* C16H16Cl2GaNO3 (P-1): r2SCAN+rVV10 unsigned quadrupole coupling constant (QCC) of Ga 58.8 MHz, Ga NQR frequency ν$_{NQR}$ (highest line) 29.4 MHz
* Rh$_{2}$PdAl$_{3}$ (P4/mmm, #123): r²SCAN imaginary dielectric function ε$_{2}$ (interband only) at 0.5 eV 42, imaginary dielectric function ε$_{2}$ (interband only) at 0.75 eV 41, imaginary dielectric function ε$_{2}$ (interband only) at 1 eV 32, imaginary dielectric function ε$_{2}$ (interband only) at 1.25 eV 17, imaginary dielectric function ε$_{2}$ (interband only) at 1.5 eV 13, imaginary dielectric function ε$_{2}$ (interband only) at 2 eV 10
* TiAsS (Immm, #71): r²SCAN product of resistivity and electron mean free path along the least favourable axis 272 ×10⁻¹⁶ Ω m²
* HfAs$_{2}$ (hafnium diarsenide) (I4/mcm, #140): r²SCAN product of resistivity and electron mean free path along the least favourable axis 47.5 ×10⁻¹⁶ Ω m²
* Cs$_{2}$AgYCl$_{6}$ (Fm-3m, #225): r2SCAN+rVV10 formation energy relative to the convex hull 0.0 meV per atom, energy of cohesion 3.93 eV/atom, density 3.74 g/cc
* Zr$_{2}$N$_{2}$Se (P6$_{3}$/mmc, #194), Se$_{N}$ defect, Δμ at the growth limit of lowest defect ΔH$_{f}$: r2SCAN with HSE06 band edges charge-state +1 formation energy (E$_{F}$ at the VB maximum) 1.85 eV, charge-state 0 formation energy (E$_{F}$ at the VB maximum) 2.99 eV
* Ba$_{2}$CdRuO$_{6}$ (C2/m, #12): r²SCAN enthalpy of formation -1.99 eV/atom
* Ag₂AlScSe₄ (Pmn2₁, orthorhombic): r2SCAN+rVV10 formation energy relative to the convex hull 101 meV per atom, energy of cohesion 4.04 eV/atom, density 4.90 g/cc
* Li2TeCl6 (P-31m): r2SCAN+rVV10 shear modulus 18 GPa, modulus of elasticity in tension 45 GPa
* La$_{4}$RuSn (C2/c, #15): r²SCAN net spin moment with SOC 0.59 μB per formula unit
* CdBeO$_{2}$ (I-42d, #122): GW (G0W0 from r2SCAN) calculated band gap 3.38 eV
* Ca$_{2}$Ti$_{3}$O$_{8}$ (C2/m, #12), Ti$_{i}$ defect: DD-RSH-CAM E(+4/+3) - E$_{VBM}$ 3.90 eV, E$_{CBM}$ - E(+4/+3) 1.95 eV